DFT-r2SCAN gives Rb4SrPu3O12 [Im-3m] an energy above hull of 0.0 meV/atom, a cohesive energy of 5.07 eV/atom, a density of 6.86 g/cm³ and a formation energy with spin-orbit coupling of -2.704 eV/atom.